optPBE-vdW gives LiCa2AgCl6 (space group R3) a unit cell volume (hexagonal axes) of 752.8 Å³ and a number of atoms in the cell of 30.